Computed values

According to r²SCAN, AlB4 in Pnma has a conventional cell volume (20 atoms) of 173.0 Å³.

According to PET-MAD-S 1.6 (machine-learned potential), InGaNAs in P3m1 has a conventional cell volume (4 atoms) of 75.81 Å³.

According to MACE-MPA-0+D3(BJ) (machine-learned potential), HfS2 in R-3m has a conventional cell volume (hexagonal axes, 9 atoms) of 198.8 Å³ and a volume per atom of 22.09 Å³.

At the MACE-MPA-0 (machine-learned potential) level, GeSi3 in P3m1 shows a conventional cell volume of 84.78 Å³ and a number of formula units Z of 1.

At the r²SCAN level, La2IrO6 in P21/c shows a conventional cell volume (Z = 2) of 264.1 Å³.

According to MACE-MPA-0 (machine-learned potential), CdSO4 in Cmcm has a conventional cell volume of 334.5 Å³ and a number of atoms in the cell of 24.

At the PET-OMAD-S (machine-learned potential) level, ScAlN2 in C2/m shows a conventional cell volume of 157.0 Å³ and a number of atoms in the cell of 16.

At the SevenNet-l3i5 (machine-learned potential) level, Sc3TaO7 in C2221 shows a conventional cell volume (44 atoms) of 528.1 Å³.

At the PBEsol level, Fe14CoCd in Cmmm shows a conventional cell volume of 366.2 Å³ and a number of atoms in the cell of 32.

At the HSE06 level, MoSi2-type Hf2Cu in I4/mmm shows a conventional cell volume (6 atoms) of 114.0 Å³ and a volume per atom of 19.00 Å³.

According to PET-OMAD-S (machine-learned potential), KLiSe in Pnma has a conventional cell volume of 277.3 Å³ and a number of atoms in the cell of 12.

At the PBEsol level, Ni3Co4Al in P4/mmm shows a conventional cell volume (Z = 1) of 85.32 Å³.